According to r2SCAN, tetragonal InRh3Mg2 (P4/mmm) (remark: metallic, and in good metals electrons carry most of the heat) has an electronic thermal conductivity κe at 300 K estimated using the Wiedemann-Franz law of 160 W/m-K, a bulk-to-shear modulus ratio of 1.91, a longitudinal sound velocity of 5.31 km/s, a transverse wave speed cT of 2.95 km/s, a mean sound velocity vm of 3.28 km/s, a Debye temp. of 393 K and a glass limit of κ_lat of 1.0 W/m-K.
According to r2SCAN, a neutral vacancy on the N sublattice (V_N) in monoclinic La3B2N5 (P21/c) (4e (0.05, 0.24, 0.88), N-rich environment) has a ΔEf without atomic relaxation of 3.60 eV.